Calculations on SbAsO3 (Pna21) with r²SCAN yield a conventional cell volume (Z = 4) of 334.2 Å³.
Calculations on NiIr (P4/mmm) with optB86b-vdW yield a unit cell volume (2 atoms) of 25.11 Å³ and a volume per atom of 12.56 Å³.
With r²SCAN, we obtain for Pd4Y3LaO10 (Pm) a cell volume (Z = 1) of 231.4 Å³.
With MACE-MPA-0 (machine-learned potential), we obtain for Nb2Ta2YLa3O16 (C2) a unit cell volume (48 atoms) of 663.1 Å³.
Calculations on PtTbAs (P63/mmc) with r²SCAN yield a unit cell volume (12 atoms) of 242.6 Å³ and a volume per atom of 20.22 Å³.
With WC, we obtain for Mo2NbW (P2/m) a unit-cell volume (Z = 1) of 64.20 Å³ and a volume per atom of 16.05 Å³.
Calculations on AgGeSiTe4 (C2/m) with r2SCAN+rVV10 yield a unit-cell volume (Z = 4) of 859.3 Å³.
Calculations on BiPaTh (I4/mmm) with r2SCAN+rVV10 yield a volume of the conventional unit cell (Z = 4) of 353.6 Å³ and a volume per atom of 29.47 Å³.
With r2SCAN+D3(BJ), we obtain for C9H8INO2S (P-1) a unit-cell volume of 525.4 Å³ and a number of formula units Z of 2.
With DFT-LDA, we obtain for La4Ni3Ir (Pmm2) a unit cell volume (Z = 1) of 170.8 Å³.
With r2SCAN+rVV10, we obtain for LuCsS2 (R-3m) a unit cell volume (hexagonal axes) of 327.6 Å³ and a number of atoms in the cell of 12.
With GGA-PBE, we obtain for Pd2PtCoSi4 (Pm) a volume of the unit cell (8 atoms) of 114.1 Å³.
Calculations on Na4H2O2BrCl (Pm) with GGA-PBEsol yield a conventional cell volume (Z = 1) of 158.0 Å³.
With r2SCAN+SOC, we obtain for Al3GaP3N (Amm2) a unit-cell volume of 285.2 Å³ and a number of formula units Z of 2.
Calculations on hexaiodobenzene (C6I6) with r2SCAN+D3(BJ) yield a cell volume V (Z = 2) of 610.3 Å³.
With CHGNet 0.3.0 (machine-learned potential), we obtain for MoNb5N6 (P-6m2) a unit cell volume (Z = 1) of 128.7 Å³.
With r²SCAN, we obtain for GaCo4Fe3 (P4/mmm) a unit cell volume (8 atoms) of 91.76 Å³.
Calculations on V2TmF11 (I4/mcm) with PBE+U yield a unit cell volume of 753.2 Å³ and a number of formula units Z of 4.
With HSE, we obtain for Ac2Lu2Te3S3 (Cm) a unit cell volume of 590.6 Å³ and a number of formula units Z of 2.
With r²SCAN, we obtain for V4Nb4Sr5K3O24 (C2) a unit-cell volume of 981.6 Å³ and a number of formula units Z of 2.
Calculations on WFrCl7 (P212121) with r²SCAN yield a cell volume V (36 atoms) of 1063 Å³.
Calculations on ordered Mg0.5Cd0.5S (P-4m2) with HSEsol yield a unit-cell volume of 93.64 Å³, a number of atoms in the cell of 4 and a volume per atom of 23.41 Å³.
Calculations on CuAu-I-type MnNi with GGA-PBE yield a cell volume (2 atoms) of 24.89 Å³.
With PET-OMat-S (machine-learned potential), we obtain for SnC (tin carbide) (I-4m2) a volume of the conventional unit cell of 340.3 Å³ and a number of atoms in the cell of 20.
With Stillinger-Weber (force field), we obtain for Zn3Cd5Se6Te2 (R3m) a cell volume V (hexagonal axes) of 1297 Å³ and a number of atoms in the cell of 48.
Calculations on TiZrHfS6 (P3m1) with PET-OMat-S+D3(BJ) (machine-learned potential) yield a cell volume of 185.0 Å³ and a number of formula units Z of 1.
With r²SCAN, we obtain for CsSnIO6 (P312) a volume of the conventional unit cell (Z = 1) of 166.0 Å³ and a volume per atom of 18.45 Å³.
Calculations on YTc2Si (Cmcm) with r2SCAN+rVV10 yield a cell volume (Z = 4) of 291.8 Å³.
With PET-OMat-S (machine-learned potential), we obtain for ZnCo (P-6m2) a unit cell volume (Z = 1) of 24.47 Å³.
Calculations on Cd3MnY10 (P63/mmc) with GGA-PBE yield a unit cell volume of 786.2 Å³ and a number of formula units Z of 2.
Calculations on SrP (P-62m) with r2SCAN+rVV10 yield a volume of the unit cell (Z = 6) of 337.6 Å³.
With r²SCAN, we obtain for ZnAuSc2 (P4/mmm) a unit-cell volume of 75.40 Å³ and a number of atoms in the cell of 4.